## CoGeRh4Zn2 (P4/mmm)
r2SCAN with spin–orbit coupling results
orbital moments (spins along c, Co): 0.085 μB
orbital moments (spins along a, Co): 0.094 μB

## AuFNi (Cmc21)
DFT (r2SCAN) results
Neel temperature: 294 K
mean field temperature: 380 K
magnon bandwidth: 176 meV

## Te2As2S (P-1), sheet, 1 layer
r2SCAN+D3(BJ) results
mean distance to the nearest neighbour: 2.427 Å
height between the outermost atoms: 5.747 Å
lattice constant a: 5.892 Å
lattice constant b: 6.738 Å

## CaPb3/diamond (110) stack
r2SCAN with HSE06 band edges results
remark: this method failed its lab check
electron barrier: 3.80 eV
hole barrier: 1.50 eV

## BaLaMn2O6 (P4/mmm)
r2SCAN+U results
log moment slope with log volume: 0.49
hydrostatic bulk modulus: 174 GPa

## CaAg2PuCl8 (P2/m)
r2SCAN+rVV10 results
hole mass (along b): 1.6 m_e
hole mass (at 20° from the normal to the bc plane): 21 m_e

## BaMg7Zn5 (Imm2)
DFT (r2SCAN) results
nearest neighbours (Zn–Zn): 2.71 Å
nearest neighbours (Mg–Zn): 2.83 Å
nearest neighbours (Mg–Mg): 2.89 Å
nearest neighbours (Ba–Mg): 3.42 Å

## Ag2AsKSSe3 (Cm)
r2SCAN+rVV10 results
field gradient Vzz (K): 1.00 ×10²¹ V/m²
field gradient's asymmetry (K): 0.13
quadrupole coupling size (K): 1.46 MHz
highest NQR line (K): 0.731 MHz
field gradient Vzz (Ag): 8.72 ×10²¹ V/m²
field gradient's asymmetry (Ag): 0.16

## CrB-type GeY, +1.6% equibiaxial strain in (001)
PET-OMAD-S (machine-learned potential) results
lowest optical phonon at the zone centre (negative if imaginary): 103.3 cm⁻¹

## Br6CdRbTl (P312)
r2SCAN+rVV10 results
energy above hull: 31 meV/atom
cohesive energy: 2.53 eV/atom
density: 4.52 g/cm³
formation energy with spin-orbit coupling: -1.031 eV/atom

## sodium gallate (Pna21)
DFT (r2SCAN) results
isochoric specific heat at 298 K: 0.625 J/(g K)

## EuLaO7Zr2 (Imma)
DFT (r2SCAN) results
electrons per atom (filled shells, La 5d): 1.1
band centre from the valence band top (filled shells, La 5d): -2.69 eV
electrons per atom (filled shells, La 4f): 0.2
band centre from the valence band top (filled shells, La 4f): -1.61 eV
electrons per atom (filled shells, Eu 5d): 1.1
band centre from the valence band top (filled shells, Eu 5d): -2.65 eV